Simulation summary

BaCoAuP (space group P4/nmm) | r²SCAN | unit cell volume (8 atoms): 171.4 Å³
S3TeZn4 (space group I-42m) | r²SCAN | conventional cell volume: 345.4 Å³ | number of formula units Z: 2 | volume per atom: 21.59 Å³
AlSeZr (space group P4/nmm) | GGA-PBEsol | cell volume (Z = 2): 115.5 Å³
CP2Ta3 (space group R32) | BLYP | volume of the conventional unit cell (hexagonal axes): 274.5 Å³ | number of atoms in the cell: 18 | volume per atom: 15.25 Å³
Er2Na3O6Tb (space group C2/m) | r²SCAN | unit cell volume: 325.7 Å³ | number of formula units Z: 2
I6K3La (space group Fm-3m) | SevenNet-0 (machine-learned potential) | volume of the conventional unit cell (Z = 4): 2179 Å³ | volume per atom: 54.49 Å³
B6Cr2SiV2 (space group Cmmm) | r²SCAN | unit cell volume: 180.6 Å³ | number of atoms in the cell: 22
As4MgSn2Zn (space group I-4) | r²SCAN | conventional cell volume (16 atoms): 423.3 Å³ | volume per atom: 26.46 Å³
Sb2Te3 (space group R-3m) | LDA | unit-cell volume (hexagonal axes, 15 atoms): 463.5 Å³
Ti3NiSi4 (space group Pmc21) | PET-MAD-S 1.6 (machine-learned potential) | unit-cell volume: 227.0 Å³ | number of formula units Z: 2
MgPtScZn (space group F-43m) | HSE | unit cell volume (16 atoms): 274.2 Å³
Ba8As5Se (space group I-4) | r²SCAN+rVV10 | cell volume V: 973.0 Å³ | number of atoms in the cell: 28
Nb8Re (space group I4/mmm) | r²SCAN+rVV10 | unit cell volume (Z = 2): 313.3 Å³
N2TaW (space group P3m1) | HSE | conventional cell volume: 49.19 Å³ | number of formula units Z: 1
B2 ClCs | HSE06+D3 | conventional cell volume: 67.38 Å³ | number of atoms in the cell: 2
CdCu2S3SiTe (space group Cm) | MACE-MPA-0+D3(BJ) (machine-learned potential) | cell volume V: 333.2 Å³ | number of formula units Z: 2
Ir3U (space group Pm-3m) | r²SCAN | unit-cell volume: 65.40 Å³ | number of atoms in the cell: 4 | volume per atom: 16.35 Å³
cubic YOF (space group F-43m) | GGA-PBEsol | volume of the unit cell: 151.5 Å³ | number of formula units Z: 4
Ba2MgCu (space group R3m) | MACE-MPA-0 (machine-learned potential) | unit cell volume (hexagonal axes): 500.2 Å³ | number of formula units Z: 3
Cr2GeNi (space group P4/mmm) | r²SCAN | cell volume: 46.46 Å³ | number of atoms in the cell: 4 | volume per atom: 11.61 Å³
InSeCl7 (space group P1) | rev-vdW-DF2 | cell volume V: 501.6 Å³ | number of atoms in the cell: 18
PbB2O3F2 (space group P31m) | SCAN+rVV10 | unit-cell volume: 81.42 Å³ | number of atoms in the cell: 8
vacancy-ordered double perovskite Br6Cs2Ti | r²SCAN+rVV10 | volume of the unit cell (Z = 4): 1197 Å³
HfIn3Sc2 (space group P4/mmm) | HSE | volume of the conventional unit cell (Z = 1): 131.7 Å³